Compound  Space group  Method  Result
monoclinic Ag1 Ni1 P1 S4  P2<sub>1</sub>/c, no. 14  r2SCAN+rVV10  cell volume per atom 19.5 Å³/atom
Sc4CoNi2Ir  R-3m  DFT (r2SCAN)  cell volume per atom 16.0 Å³/atom
Sc3Pt4Zn  P4/mmm  DFT (r2SCAN)  bulk modulus 159 GPa
BiIrO4  C2/c  DFT (r2SCAN)  ρ<sub>calc</sub> 10.45 g cm⁻³; energy above the convex hull of competing phases 7 meV per atom; E<sub>coh</sub> 4.50 eV atom⁻¹; total density of states (TDOS) at E<sub>F</sub> 0.28 per eV per atom
monoclinic As2 La6 P1 S3  C2/m, no. 12  r2SCAN+rVV10  stiffness matrix element C<sub>46</sub> -11.0 GPa
LaMo5O8  P21/c  hybrid DFT (HSE06)  calculated E<sub>g</sub> (direct) 0.49 eV
tetragonal Co4 Fe1  I4/m, no. 87  PBEsol+DMFT  calculated band gap 0.00 eV
rhombohedral Al2 Mg1 Te4  R-3m, no. 166  rev-vdW-DF2  softest optical mode frequency at q = 0 (negative if unstable) 28.81 1/cm